Simulation summary

crystal  symmetry  method  remark  result
FeAs4  C2221  r2SCAN meta-GGA  signs depend on the cell's orientation  piezoelectric coefficient e14 -0.16 C/m2; piezoelectric coefficient e25 -0.29 C/m2; piezoelectric coefficient e36 0.36 C/m2
LiScP₂O₇  #4  r2SCAN meta-GGA  signs depend on the cell's orientation  piezoelectric coefficient e34 0.08 C/m2; piezoelectric coefficient e36 -0.08 C/m2
NaLi3(NH2)4  I-4  r2SCAN meta-GGA  signs depend on the cell's orientation  piezoelectric coefficient e14 -0.19 C/m2; piezoelectric coefficient e15 -0.12 C/m2; piezoelectric coefficient e31 -0.02 C/m2; piezoelectric coefficient e36 0.03 C/m2
Tl₂MnSnTe₄  #121  r2SCAN+rVV10 and PBEsol+U  signs depend on the cell's orientation  piezoelectric coefficient e14 0.07 C/m2; piezoelectric coefficient e36 0.04 C/m2